Calculated properties

1. cubic AlN (space group F-43m): r2SCAN hole polaron binding energy (Fröhlich model) 208 meV, electron Fröhlich polaron binding energy 85 meV
2. tetragonal TiZr2O6 (space group P4_2/mnm): r2SCAN hole polaron binding energy (Fröhlich model) 266 meV, electron Fröhlich polaron binding energy 351 meV